compound & symmetry & system & functional & result & measured \\
\hline
Ir$_2$Au & No. 227 & fixed Ni$_2$Au cell & AM05 & density of states within about 0.2 eV of the Fermi level 1.236 states/eV per atom & - \\
Ba$_2$Mg & No. 123 & - & r2SCAN & nearest neighbours (Ba–Mg) 3.79 Å; nearest neighbours (Ba–Ba) 4.36 Å & - \\
Sr$_2$Au$_3$Ag(010) surface & No. 8 & film 7.1 angstroms in thickness & r2SCAN & mean distance to the nearest neighbour 2.911 Å; distance between the film's outermost nuclei 4.937 Å; shortest distance between two atoms 2.730 Å & - \\
strontium peroxide & No. 205 & - & r2SCAN & density 4.144 g/cm³; mean distance to the nearest neighbour 1.845 Å; lattice constant a 5.766 Å; mean distance from the Sr site to its 6 nearest neighbours 2.525 Å & SrO2 (I4/mmm): density 4.78 g/cm³ \\